Simulation summary

compound; symmetry; functional; result
MoB2; P-6m2; r2SCAN meta-GGA; "unit cell volume 135.8 Å³; number of atoms in the cell 15"
Cs₂CuSbO₄; P2₁/m; r2SCAN meta-GGA; cell volume V (16 atoms) 364.8 Å³
GaScAl₂N₄; Cm; DFT-LDA; unit cell volume (16 atoms) 146.0 Å³
platinum ditelluride; Pa3̄; r2SCAN meta-GGA; "cell volume 294.3 Å³; number of atoms in the cell 12"
MnFe₂In; P4/mmm; DFT (PBEsol); "volume of the conventional unit cell (4 atoms) 54.55 Å³; volume per atom 13.64 Å³"
MgZnSSe; R3m; DFT (PBE); "cell volume V (hexagonal axes) 224.7 Å³; number of formula units Z 3"
K₂Na₂HfTe₄; C222; r2SCAN meta-GGA; unit cell volume (18 atoms) 757.9 Å³
Rb₈In₁₁; R3̄c; r2SCAN meta-GGA; "unit cell volume (hexagonal axes) 4868 Å³; number of formula units Z 6"
Hg₂CdSe; P4/mmm; r2SCAN+rVV10; "conventional cell volume (4 atoms) 99.44 Å³; volume per atom 24.86 Å³"
Pd₅PtC₂; C2; DFT (PBEsol); unit cell volume (Z = 2) 206.2 Å³
C₁₀H₁₀Fe; P2₁/c; rVV10; "cell volume V 369.1 Å³; number of formula units Z 2; volume per atom 8.787 Å³"
Na₃Sn₂ClF₆; R3̄c; BEEF-vdW; "volume of the unit cell (hexagonal axes) 1360 Å³; number of formula units Z 6"
Ga2Sb3N4As; Imm2; MACE-MPA-0 (machine-learned potential); conventional cell volume (Z = 2) 366.5 Å³
lutetium orthoniobate; P4̄m2; DFT (PBEsol); "volume of the unit cell 66.18 Å³; number of atoms in the cell 6"
monostrontium ruthenate; P6₃/mmc; r2SCAN meta-GGA; "volume of the unit cell 252.6 Å³; number of formula units Z 4"
platinum(IV) selenide; R3̄m; rev-vdW-DF2; unit cell volume (hexagonal axes, Z = 3) 205.2 Å³